Simulation summary

crystal	space group	case	functional	remark	result
CeCu2F8Rb	I422, No. 97	-	r2SCAN+U	-	ΔE_f -2.91 eV per atom
orthorhombic Ag5SbS4(010)/rhombohedral Bi2Te2Se(0001) interface, coincidence cell 2	-	-	r2SCAN+rVV10 with HSE06 band edges	-	valence-band offset (Ag5SbS4 minus Bi2Te2Se) -0.769 eV; conduction-band offset (Ag5SbS4 minus Bi2Te2Se) 0.415 eV
ClFFe	P4_2/mmc, No. 131	-	r2SCAN+U	-	magnetic moment 0.00 Bohr magnetons per atom
BaHI	P4/nmm, No. 129	-	r2SCAN+rVV10	-	vibrational Helmholtz free energy at 50 K 55 meV per atom; vibrational Helmholtz free energy at 100 K 48 meV per atom; vibrational Helmholtz free energy at 200 K 25 meV per atom; vibrational Helmholtz free energy at 298 K -7 meV per atom; vibrational Helmholtz free energy at 600 K -142 meV per atom; vibrational Helmholtz free energy at 1000 K -377 meV per atom
Ca2PtRa	Cmcm, No. 63	-	r2SCAN+rVV10	-	compression modulus 22 GPa
HfGeO4	I41/a	(101) surface, ending in HfO over O, from the bulk band edges	DFT-r2SCAN	-	surface ionization energy 6.94 eV
Al2CaZn2	P4/nmm, No. 129	-	DFT-r2SCAN	-	reflectivity (450 nm) 54 %; reflectivity (550 nm) 58 %; reflectivity (633 nm) 52 %; reflectivity (650 nm) 50 %
cubic Y2O3	Ia-3	Ca on Y's site next to a vacancy of Y	DFT-HSE06	Ca_Y–v_Y(+2) can rearrange into a lower defect; the host may rearrange around Ca_Y–v_Y(+2); the host may rearrange around Ca_Y–v_Y(+1)	charge-state transition level (2+/+) referenced to the VBM 0.33 eV; charge-state transition level (2+/+) under the CBM 5.33 eV